Calculated properties

Crystal; Space group; Case; Method; Remark; Electronic specific heat coefficient Cel/T [mJ/(mol K²)]
C15 Co₂Ti; #227; biaxially strained by +1% in the (110) plane; PBEsol+DMFT; -; 15.360
D022 niobium trialuminide (NbAl3); #139; -; PBEsol+DMFT; -; 1.656
AsRhV; #62; (1 0 0) slab, 6.0 Å thin film; PBEsol+DMFT; -; 9.066
titanium(I) fluoride (TiF); #166; sheet, 2 monolayers; PBEsol+DMFT; -; 1.746
Ca₂Co₂Mg; #71; same cell size and shape as Ca₂MgRh₂; PBEsol+DMFT; -; 46.455
Bi₂NiSc; #129; external pressure of 2 GPa; PBEsol+DMFT; -; 5.412
AuPd₃; #139; -; PBEsol+DMFT; -; 16.912
InPd₃; #25; same cell size and shape as Pd₃Ag; PBEsol+DMFT; -; 3.664
As₂CsRh₂; #139; -; PBEsol+DMFT; -; 3.670
Co₂MoTa₃; #42; -; PBEsol+DMFT; doubtful: differences from other cells or methods may come from unequal k-meshes, smearings or other settings; 12.828
Al₃Ru₂; #139; -1% strain applied along the [100] axis; PBEsol+DMFT; -; 3.035
Al₂Fe₃Si; #194; (101̄0) slab, 4.1 Å thin film; PBEsol+DMFT; -; 119.34
Pt4Ni5; I4/mmm; -0.8% biaxial strain in the (001) plane; PBEsol+DMFT; -; 70.128
InOTi₃; #65; -; PBEsol+DMFT; -; 9.660
AuPd₂Sn; #123; same cell size and shape as AuAg₂Sn; PBEsol+DMFT; -; 4.900
Au₅Ti; #189; -; PBEsol+DMFT; -; 13.674
MnSb₂Ti₆; #189; -; PBEsol+DMFT; -; 28.791
Bi₂KO₆Ru; #146; -3.6% (0001) biaxial strain, out-of-plane dimension fixed; PBEsol+DMFT; -; 30.97
TaNi3; -; (0001) film, about 13 Å thick, with Co for the outermost Ni; PBEsol+DMFT; -; 16.692
S₄SnV; #82; -; PBEsol+DMFT; -; 13.248
FeIr₄Ru₄; #139; -; PBEsol+DMFT; -; 31.122
HfMoGa; I4mm; -; PBEsol+DMFT; -; 9.135
Mg2HfTiP4; P-1; -; PBEsol+DMFT; -; 4.104
Bi₂PTi₆; #189; (101̄0) slab, 6.3 Å thin film; PBEsol+DMFT; -; 67.329
Ru2CuCo2; Cm; -; PBEsol+DMFT; -; 27.525
Cu₂La₂O₅; #12; (1 0 0) slab, 12.2 Å thin film; PBEsol+DMFT; -; 10.872
CaIr₂Ti; #123; -; PBEsol+DMFT; -; 3.428
Se₆Sn₂V; #162; -; PBEsol+DMFT; not the ground state; 12.672
CoGa₂Nb; #123; -2% strain applied along the [100] axis; PBEsol+DMFT; -; 10.196
CoIr₂W; #139; -; PBEsol+DMFT; -; 20.832
AgAl₃NiPtZr₃; #174; -; PBEsol+DMFT; -; 12.222
Co₆MnPt; #25; -; PBEsol+DMFT; -; 98.40